Calculated properties

[DFT-r2SCAN] Y3Pd2Ga4 [C2/m]: number of electrons in occupied 4d states per Y atom = 2.0, occupied Y 4d band center relative to the Fermi level = -2.00 eV, number of electrons in occupied 4d states per Pd atom = 9.2, occupied Pd 4d band center relative to the Fermi level = -3.54 eV, number of electrons in occupied 4s states per Ga atom = 1.1, occupied Ga 4s band center relative to the Fermi level = -6.61 eV
[DFT-PBEsol] LaCu4 [I4/mmm]: average DOS within approximately ±0.2 eV of the Fermi level = 0.425 states/eV per atom, unscreened plasma energy averaged over polarisation directions = 4.958 eV, Drude ħω_p (ab-plane component) = 5.151 eV, intraband plasma frequency ωp (E ∥ c) = 4.550 eV, orientationally averaged ρλ figure of merit = 13.01 10⁻¹⁶ Ω m², (ρλ)_ab = 12.14 10⁻¹⁶ Ω m²